Ca2InRhO6 (P21/c) by r2SCAN shifted to the HSE06 gap → refractive index n for 589 nm light polarised at 42° to the c axis 2.42, refractive index for 589 nm light polarised at an angle of 38° to the b-axis 2.75, refractive index at 589 nm in a direction 37° from the a axis 3.02
Ba4MgRh2Cu (P-6m2) by r2SCAN+rVV10 → E above hull 66 meV per atom, E$_{coh}$ per atom 3.47 eV per atom, calculated density 4.76 g/cm³
Na2Li2SrP2 (R-3m) by r2SCAN meta-GGA (remark: doubtful) → directionally averaged hole effective mass (harmonic mean) 0.484 m0
Cs$_{3}$F$_{7}$Ti (P4/mbm, no. 127), positive charge carriers (holes) by r2SCAN + SOC → Seebeck coefficient S at T = 600 K and doping concentration 1e+18 cm⁻³ 841 uV/K, Seebeck coefficient S at T = 600 K and doping concentration 1e+19 cm⁻³ 642 uV/K, Seebeck coefficient S at T = 600 K and doping concentration 1e+20 cm⁻³ 444 uV/K, Seebeck coefficient S at T = 600 K and doping concentration 1e+21 cm⁻³ 243 uV/K
Fe$_{13}$Ge$_{3}$ (Pm$\bar{3}$m, no. 221) by GGA-PBEsol → spin-resolved λ$_{tr}$ for the minority channel 0.64
AgMg$_{4}$Y$_{5}$ (P4/mmm, no. 123) by r2SCAN meta-GGA → Drude plasma frequency 3.13 eV, rms electron group velocity at E$_{F}$ 3.40 ×10⁵ m/s, ρ$_{0}$ × λ 18.5 ×10⁻¹⁶ Ω m², lowest Drude plasma frequency 3.08 eV, highest plasma frequency ω$_{p}$ in any direction 3.15 eV, figure of merit ρλ along the optimal transport axis 17.7 ×10⁻¹⁶ Ω m²
CeKSe$_{4}$Si (P2$_{1}$, no. 4) by r2SCAN+rVV10 → K 3p orbital occupancy per atom 6.0, K 3p-band center vs. VBM (occupied states) -14.27 eV, Ce 5d orbital occupancy per atom 1.7, Ce 4f orbital occupancy per atom 1.2, Ce 4f-band center vs. VBM (occupied states) -0.25 eV, Si 3p orbital occupancy per atom 2.3
CaGeO3 (C2/c) by r2SCAN meta-GGA → vibrational Helmholtz free energy at 50 K 69 meV per atom, vibrational Helmholtz free energy at 100 K 68 meV per atom, vibrational Helmholtz free energy at 200 K 59 meV per atom, vibrational Helmholtz free energy at 298 K 43 meV per atom, vibrational Helmholtz free energy at 600 K -43 meV per atom, vibrational Helmholtz free energy at 1000 K -211 meV per atom
NiRh$_{2}$Te$_{2}$ (Ibam, no. 72) by r2SCAN meta-GGA → bulk resistivity times mean free path along the axis where the product is largest 33.8 ×10⁻¹⁶ Ω m²
GeIrLaSi$_{2}$ (I4mm, no. 107) by r2SCAN meta-GGA → G 66.4 GPa, Young's modulus E 169 GPa, Poisson's ratio σ 0.27, calculated density 8.14 g/cm³, inverse volume compressibility 123 GPa, universal elastic anisotropy index 0.04
F$_{6}$NiSn$_{2}$ (C2/c, no. 15) by r2SCAN+U → cell volume per atom 15.9 Å3/atom
F$_{6}$HgRh (R$\bar{3}$, no. 148) by r2SCAN shifted to the HSE06 gap → refractive index in the long-wavelength limit 1.83, high-frequency dielectric constant 3.36, 589 nm refractive index 1.99, optical anisotropy Δn in the long-wavelength limit 0.059, birefringence (λ = 589 nm) 0.241, optical absorption edge at 1 μm⁻¹ (direct transitions only) 2.17 eV
Hf$_{2}$Pt$_{2}$Se$_{3}$Te$_{5}$ (Cm, no. 8), substitutional Sb impurity at the Te site (Sb$_{\mathrm{Te}}$) (site 4 of 5), 10% Sb by HSE06 hybrid DFT → density of states within about 0.4 eV of the Fermi energy 0.148 states/eV per atom
VO2 (I4/m) by r2SCAN meta-GGA → calculated density 3.86 g/cm³, E$_{hull}$ (compound itself excluded from the hull) 72 meV per atom, E$_{coh}$ per atom 6.02 eV per atom, electronic density of states at the Fermi level N(E$_{F}$) 0.32 per eV per atom [measured: VO2 (P21/c): density = 4.65 g/cm³ (specific gravity), cohesive energy = 5.96 eV per atom (heats of formation)]
kyawthuite (bismuth antimonate), at 300 K by r2SCAN meta-GGA → median mean free path of heat-carrying phonons 30 nm, median group velocity v$_{g}$ of the heat carriers 2.3 km/s, median relaxation time of heat-carrying phonons 15 ps
P-43m Cu3TaS4(100) on Fm-3m CdO(100) by r2SCAN+rVV10 → shortest nearest-neighbor distance across the interface 1.87 Å
Na (110) (Im-3m)/Cu2ZnGeS4 (110) (I-42m) by r2SCAN+rVV10 (remark: this method failed a lab check: work of separation) → ideal work of separation 1.69 J m-2
Ir$_{2}$Mg$_{3}$RhSn$_{3}$ (P$\bar{6}$2m, no. 189) by r2SCAN meta-GGA → reflectance at 450 nm 37 %, reflectance at 550 nm 49 %, reflectance at 633 nm 53 %, reflectance at 650 nm 54 %
Pt$_{3}$Rb$_{2}$S$_{4}$ (Fmmm, no. 69), at 600 K by r2SCAN+rVV10 → lattice component of thermal conductivity (κ$_{l}$) 1.2 W/(m K), isotopically pure κ$_{ph}$ 1.2 W/(m K), κ$_{ph}$ with boundary scattering for 100 nm grains 1.1 W/(m K), phononic thermal diffusivity 0.70 mm²/s, volumetric specific heat at constant volume 1.66 MJ/(m³ K), heat-capacity-weighted anharmonic linewidth-to-frequency ratio in percent 3.9
Hf$_{3}$PtS$_{3}$Se$_{5}$ (P3m1, no. 156), +1% biaxial strain in the (0001) plane by r2SCAN+rVV10 → energy relative to the unstrained structure 2.407 meV per atom, half-trace of the in-plane stress tensor (compression negative) 1.642 GPa
Ba2NiAu6Ge (R-3m) by HSE06 hybrid DFT → calculated bandgap 0.00 eV
Ge$_{2}$O$_{8}$SiSn (Pmmm, no. 47), +1% uniaxial strain along [001] by r2SCAN meta-GGA → electron band mass 0.28 m0
WSn2S5Se (P3m1) by r2SCAN+SOC → density of states within about 0.2 eV of the Fermi energy 0.163 states/eV per atom
InPt$_{5}$Si (P4/mmm, no. 123) by r2SCAN meta-GGA → free-carrier plasma frequency 4.6 eV, v$_{F}$,rms 0.54 ×10⁶ m/s, total DOS at the Fermi level (both spins) 0.44 per eV per atom, total e–ph coupling constant 0.30, electron–phonon transport coupling constant λ$_{tr}$ 0.31, phonon energy at which the cumulative transport electron-phonon coupling reaches half its total 10 meV
ordered Mg$_{0.25}$Hg$_{0.75}$Te (P$\bar{4}$3m, no. 215), substitutional Al impurity at the Mg site (Al$_{\mathrm{Mg}}$) by HSE06 hybrid DFT → (+/0) thermodynamic transition level above the valence band edge 0.77 eV, (+/0) thermodynamic transition level below the conduction band edge 0.00 eV
P2$_{1}$/m Bi$_{2}$In$_{4}$S$_{9}$(001)/I$\bar{4}$2d ZnGeAs$_{2}$(110) by r2SCAN+rVV10 → ideal work of separation 1.00 J m-2, shortest nearest-neighbor distance across the interface 2.27 Å, interface dipole Δ -0.23 eV
Br$_{3}$ClGeRb$_{2}$ (Immm, no. 71), neutral Br vacancy (V$_{\mathrm{Br}}$) (6-fold site), 35-atom cell, from the pure elements by GGA-PBEsol → E$_{form}$ 2.93 eV
Al(SO4)(OH) (C2/c), electrons by HSE06 + SOC → Seebeck coefficient S at T = 300 K and doping concentration 1e+18 cm⁻³ -399 uV/K, Seebeck coefficient S at T = 300 K and doping concentration 1e+19 cm⁻³ -209 uV/K, Seebeck coefficient S at T = 300 K and doping concentration 1e+20 cm⁻³ -66 uV/K
Cs2Pd3S4 (Fmmm) by r2SCAN+rVV10 → electron band mass 1.30 m0
Br$_{4}$Li$_{2}$Mg (Cmmm, no. 65) by r2SCAN meta-GGA → pressure derivative of the band gap 73.5 meV/GPa, calculated bandgap volume deformation potential α$_{V}$ -1.62 eV, calculated dE_g^dir/d ln V -1.62 eV, inverse volume compressibility 22.0 GPa
diamond-cubic carbon (Fd$\bar{3}$m, no. 227), vacancy-mediated In diffusion on the C sublattice, charge state -2, unpaired electrons: 1 by HSE06 hybrid DFT (remark: r2SCAN's barrier changed by -0.86 eV from the smaller supercell to the larger, so it may not be converged in the cell's size) → three-dimensional migration energy 10.25 eV, highest transition-state energy among solute hops 10.25 eV
beta-barium fluorozirconate, substitutional Er impurity at the Ba site (Er$_{\mathrm{Ba}}$), in the growth that favours it most by r2SCAN with HSE06 band edges (remark: further charges may be stable) → charge-state +1 formation energy (E$_{F}$ at the VB maximum) -5.31 eV, charge-state 0 formation energy (E$_{F}$ at the VB maximum) 1.28 eV